Crystal	Space group	Method	Remark	Result
In2Se	P-3m1	HSE06	-	volume of the unit cell 84.50 Å³; number of atoms in the cell 3
Mg2CdO3	P-3m1	r2SCAN	-	volume of the unit cell 63.27 Å³; number of formula units Z 1
MnP-type PdGe	Pnma	LAK	-	volume of the unit cell (8 atoms) 136.7 Å³
BaCo2As2O8	R-3	PBE+U	-	volume of the unit cell (hexagonal axes) 534.3 Å³; number of atoms in the cell 39
MgNi2Zn3	P6/mmm	HSE06	-	volume of the unit cell 86.97 Å³; number of formula units Z 1
AuSe (gold selenide)	C2/m, #12	RPBE	it relaxed far from the starting structure	volume of the unit cell 330.9 Å³; number of formula units Z 4
Mg30MnVO32	P4/mmm	r2SCAN+U	-	volume of the unit cell 600.3 Å³; number of atoms in the cell 64
Ba2Cu2AsSbF2	P4mm	PET-MAD-S 1.6 (machine-learned potential)	-	volume of the unit cell 174.0 Å³; number of formula units Z 1
Sc-Co-Ga compound Sc2CoGa2	Amm2, #38	r2SCAN	-	volume of the unit cell 170.5 Å³; number of atoms in the cell 10
BiC2KO6	C2/c, #15	HSE06	-	volume of the unit cell (Z = 4) 585.6 Å³
CaGe4O9	C2	HSE06	-	volume of the unit cell 340.2 Å³; number of formula units Z 2; volume per atom 12.15 Å³
Ba2PdO4 (barium palladium oxide)	Cmmm, #65	r2SCAN	-	volume of the unit cell 272.1 Å³; number of formula units Z 2